RbBa2P5O15 (space group Pc) by vdW-DF3-opt2 -> cell volume V (Z = 2) 686.8 Å³
Pb1 Se3 Sn2 (space group Immm) by DFT (PBEsol) -> cell volume V (Z = 2) 323.8 Å³
C1 Sc3 Zn1 (space group Pm3̄m) by r2SCAN meta-GGA -> cell volume V (Z = 1) 90.70 Å³
Ge1 La1 Pd2 Sb1 (space group P4/nmm) by r2SCAN meta-GGA -> cell volume V 211.0 Å³, number of atoms in the cell 10, volume per atom 21.10 Å³